Calculated properties

HSE06 run on triclinic NaLi₂VSi₄O₁₂ [P-1] finished: theoretical energy gap = 4.57 eV
r2SCAN+rVV10 run on BaSrAl2 [Cmcm], (110) surface, 13.1 Å film finished: electron work function = 2.76 eV